Crystal, Symmetry, Functional, Remark, Result
Sr8RuIr3, Pm-3m, DFT (r2SCAN), -, conventional cell volume 376.5 Å³; number of formula units Z 1
tetragonal GaIn2Rh2Ru, "I4/mmm, tetragonal", PET-OMat-S (machine-learned potential), -, conventional cell volume (24 atoms) 383.6 Å³
orthorhombic Fe4O5, "Cmcm, orthorhombic", PET-OMat-S (machine-learned potential), not the ground state, conventional cell volume 376.7 Å³; number of formula units Z 4
hexagonal cobalt monosulfide, -, DFT (PBE), -, conventional cell volume (Z = 2) 49.80 Å³
trigonal CTi2, "P-3m1, trigonal", optB86b-vdW, -, conventional cell volume (3 atoms) 39.27 Å³; volume per atom 13.09 Å³
rhombohedral PbZnSe2, "R-3m, rhombohedral", DFT (PBEsol), -, "conventional cell volume (hexagonal axes, Z = 3) 275.7 Å³"
monoclinic Pb8Zr3Hf, "Cm, monoclinic", PET-OMAD-S (machine-learned potential), -, conventional cell volume 591.5 Å³; number of formula units Z 2
orthorhombic IrMg2Pm, "Cmcm, orthorhombic", DFT (r2SCAN), -, conventional cell volume (16 atoms) 354.7 Å³